At the r2SCAN meta-GGA level, K2PtF6 [P-3m1] shows a highest polar longitudinal frequency of 614 cm-1.